Computed values

CsUSbO6 (Imma) | r2SCAN | volume of the conventional unit cell 624.2 Å³ | number of atoms in the cell 36
Sr2GeO4 (P21/c) | HSE06 | volume of the conventional unit cell 420.3 Å³ | number of atoms in the cell 28
cubic BaSnO3 (Pm-3m) | PBE | volume of the conventional unit cell (5 atoms) 75.32 Å³
SnGe4Te5 (C2/m) | PBEsol | volume of the conventional unit cell (20 atoms) 532.6 Å³ | volume per atom 26.63 Å³
ZrTiMo2Si4 (Pmm2) | PBEsol | volume of the conventional unit cell (8 atoms) 123.1 Å³
AuCu4 (I4/m) | r2SCAN | volume of the conventional unit cell 127.4 Å³ | number of formula units Z 2
SrTiPt2Al (I-4m2) | PBEsol | volume of the conventional unit cell (10 atoms) 197.9 Å³ | volume per atom 19.79 Å³
Pb2STe (I-42d) | LDA | volume of the conventional unit cell (16 atoms) 631.4 Å³ | volume per atom 39.46 Å³
Ti5Ni7 (P-3m1) | r2SCAN | volume of the conventional unit cell 153.6 Å³ | number of formula units Z 1
WNi2 (I4/mmm) | PBEsol | volume of the conventional unit cell (Z = 2) 72.42 Å³
Sc3InN4 (Pm-3m) | CHGNet 0.3.0+D3(BJ) (machine-learned potential) | volume of the conventional unit cell 91.32 Å³ | number of formula units Z 1
WSSe (P-6m2) | LDA | volume of the conventional unit cell (Z = 2) 110.1 Å³